AgBa2Bi3Pd4 in P-4m2; r2SCAN+rVV10; distance to the convex hull 10 meV/atom; E_coh 3.93 eV/atom; DOS at EF 0.48 per eV per atom; γ_band 11.2 mJ/(mol K²); density 9.53 g/cm^3; heat of formation with spin-orbit effects included -0.593 eV/atom
BiSiTa in P4/nmm; PET-OMAD-S (machine-learned potential); lowest Γ-point phonon frequency excluding acoustic modes (imaginary reported as negative) 80.31 cm-1; average linear thermal expansion coefficient at 300 K 8.986 ×10⁻⁶ K⁻¹; Grüneisen parameter at 300 K 1.615; isobaric heat capacity Cp at T = 300 K 70.20 J/(mol K); entropy S at T = 298.15 K 99.33 J/(mol K)